First-principles data

| compound | space group | method | remark | result |
|---|---|---|---|---|
| ditungsten carbide | I4/mcm | r²SCAN | - | cell volume V (12 atoms) 142.9 Å³ |
| Sr2AlVO6 | Fm-3m | r²SCAN | - | cell volume V 437.2 Å³; number of atoms in the cell 40 |
| Mg4Ta2O9 | P321 | GGA-PBEsol | - | cell volume V (Z = 2) 336.0 Å³; volume per atom 11.20 Å³ |
| ScPd2Ga | P4/mmm | SCAN | - | cell volume V (Z = 1) 64.09 Å³ |
| vanadium digermanide | P6222 | GGA-PBEsol | - | cell volume V (Z = 3) 127.9 Å³ |
| hcp tin | P63/mmc | GFN1-xTB (tight binding) | - | cell volume V 40.11 Å³; number of atoms in the cell 2 |
| Cs2TiI2Br4 | I4/mmm | GGA-PBEsol | - | cell volume V (Z = 2) 646.9 Å³; volume per atom 35.94 Å³ |
| Mo4CrB14 | R-3m | GGA-PBE | - | cell volume V (hexagonal axes) 478.2 Å³; number of atoms in the cell 57 |
| LaTi3O6 | Cm | r²SCAN+U | - | cell volume V 470.4 Å³; number of formula units Z 4 |
| silica | I41/amd | GGA-PBEsol | - | cell volume V (Z = 36) 2172 Å³ |
| LuMgNO | P4/mmm | rev-vdW-DF2 | - | cell volume V 48.01 Å³; number of atoms in the cell 4 |
| GaAl2P3 | Cmc21 | HSE | - | cell volume V 491.8 Å³; number of atoms in the cell 24 |
| Zn2STe | P-4m2 | LAK | - | cell volume V 99.97 Å³; number of atoms in the cell 4 |
| TiPdNiIn | F-43m | GGA-PBEsol | - | cell volume V 240.2 Å³; number of formula units Z 4 |
| AgO2 | Immm | GGA-PBEsol | - | cell volume V 151.8 Å³; number of formula units Z 4 |
| titanium dibromide | P63/mmc | optB86b-vdW | - | cell volume V (Z = 2) 135.5 Å³ |
| RbBi2BrF6 | C2/m | r²SCAN+rVV10 | - | cell volume V (Z = 2) 355.8 Å³ |
| Fe8Co2Ge | C2/m | r²SCAN | - | cell volume V 259.2 Å³; number of atoms in the cell 22 |
| Mg4In2AsPN8 | Pm | r²SCAN | - | cell volume V (Z = 1) 197.0 Å³; volume per atom 12.32 Å³ |
| Ti6C5Se | C2/m | GFN1-xTB (tight binding) | - | cell volume V (Z = 2) 266.1 Å³ |
| Bi4Mg(P2O7)4 | P1 | r²SCAN | - | cell volume V (Z = 1) 588.8 Å³ |
| ZrPt2Sn | P42/mmc | SevenNet-0 (machine-learned potential) | doubtful: it relaxed to a cell whose proportions differ from the given one's by over 8% | cell volume V 303.6 Å³; number of atoms in the cell 16 |
| Ni9Hf7Ti2 | Cm | GGA-PBEsol | - | cell volume V (36 atoms) 538.0 Å³; volume per atom 14.95 Å³ |
| TaPtS4 | P2/m | r²SCAN+D3(BJ) | - | cell volume V 119.2 Å³; number of formula units Z 1 |
| aluminum sulfide | R-3 | r²SCAN | - | cell volume V (hexagonal axes) 528.1 Å³; number of formula units Z 6 |
| CrSeBr | Pmmn | r²SCAN+rVV10 | - | cell volume V (6 atoms) 141.7 Å³ |
| ScTi3P2 | I4mm | PET-OMat-S (machine-learned potential) | - | cell volume V (Z = 2) 188.1 Å³; volume per atom 15.67 Å³ |
| NiGa2S4 | C2/m | rVV10 | - | cell volume V 281.7 Å³; number of formula units Z 2; volume per atom 20.12 Å³ |
| WMoO6 | Amm2 | r²SCAN | - | cell volume V 225.6 Å³; number of formula units Z 2; volume per atom 14.10 Å³ |
| CuAu-ordered Ga2AsP | - | PBE+D3(BJ) | - | cell volume V 86.67 Å³; number of formula units Z 1; volume per atom 21.67 Å³ |
| Zr7B8N3 | P-3m1 | r²SCAN | - | cell volume V (Z = 1) 196.0 Å³ |
| YPd2In | Fm-3m | GGA-PBEsol | - | cell volume V 299.7 Å³; number of formula units Z 4; volume per atom 18.73 Å³ |